Calculated properties

According to r²SCAN+U, Mo₃TlFr₂F₁₂ in R3̄m, #166 has a calculated least direct gap of 3.57 eV and a calculated band gap with spin-orbit coupling of 3.46 eV.
At the r2SCAN level, L21 SnNbNi₂ (100) (terminated by a half layer of NbSn, with 2 Ni beneath) shows a work function of 3.81 eV.
According to PBEsol, Mg4Pt4ZnIn3 in P-43m has an energy of formation of -0.52 eV/atom.
At the r2SCAN level, GaZnAg₂Sr in Imm2, #44 shows a permittivity at 633 nm (ε1) of -15 and a permittivity at 633 nm (ε2) of 16.
According to r2SCAN, RhScSi (100) in Pnma, #62 (Sc-terminated, with Rh beneath) has a surface energy of 2.11 J/m2.
According to r²SCAN with spin–orbit coupling, electrons in fergusonite LaNbO4 in C2/c has a highest power factor over relaxation time (300 K) of 17 ×10¹⁰ W/(m K² s), a highest power factor over relaxation time (600 K) of 33 ×10¹⁰ W/(m K² s) and a highest power factor over relaxation time (900 K) of 37 ×10¹⁰ W/(m K² s).
At the r²SCAN+rVV10 level, amorphous Bi58Pb42 oxide (remark: a learned potential made the glass) shows a Cahill-Pohl minimum thermal conductivity at 300 K of 0.34 W/(m K), a Cahill-Pohl minimum thermal conductivity at high temperature of 0.35 W/(m K), a longitudinal speed of sound of 2.16 km/s and a transverse speed of sound of 1.19 km/s.
At the band alignment (HSE06, as a correction to r²SCAN) level, the (010) surface of GdNbO4 in C2/c shows a barrier for electrons from cubic SiC by HSE06 of 1.28 eV, a barrier for holes from cubic SiC by HSE06 of 1.74 eV and a limiting barrier from cubic SiC by HSE06 at the most stable face of 1.28 eV.
According to r2SCAN, CoMg₃Sc₃ in Fd3̄m, #227 has a field gradient Vzz (Sc) of -3.38 ×10²¹ V/m², a field gradient's asymmetry (Sc) of 0.25, a quadrupole coupling size (Sc) of 18.0 MHz, a highest NQR line (Sc) of 3.83 MHz, a field gradient Vzz (Co) of -0.16 ×10²¹ V/m² and a field gradient's asymmetry (Co) of 0.00.
At the r2SCAN level, GaLaGe in P3m1, #156 shows a volume of 23.7 Å³/atom.
According to r2SCAN, GaNi₉La₂ in Cmmm, #65 has a states at the Fermi level per eV per atom of its element (La 5d) of 0.34, a states at the Fermi level per eV per atom of its element (La 4f) of 0.047, a states at the Fermi level per eV per atom of its element (Ni 3d) of 0.71, a states at the Fermi level per eV per atom of its element (Ga 4s) of 0.034 and a states at the Fermi level per eV per atom of its element (Ga 4p) of 0.36.
At the r2SCAN level, MoPt2-type Pt₂V shows a states at the Fermi level of 0.55 per eV per atom.
According to r2SCAN, half-Heusler PdLuSb in F4̄3m, #216 has a lattice thermal conductivity in its best direction at 300 K by the Boltzmann equation in r2SCAN of 7.79 W/(m K).
According to r2SCAN, the O 1s XPS peak of brownmillerite-type In₂Sr₂O₅ (reference: IrO2, in space group 136) has a binding energy from the valence band top of 528.51 eV, a binding energy shift of -1.49 eV, an initial state part of the shift of -2.92 eV and a screening part of the shift of 1.43 eV.
According to r2SCAN, PuLi₂F₈ in C2/m, #12 has an energy above hull of 85 meV/atom, a cohesive energy of 4.19 eV/atom, a density of 5.01 g/cm³ and a formation energy with spin-orbit coupling of -3.013 eV/atom.
At the r2SCAN level, ZrP in Fm3̄m, #225 shows a reflectance (450 nm) of 41 %, a reflectance (550 nm) of 35 %, a reflectance (633 nm) of 38 % and a reflectance (650 nm) of 41 %.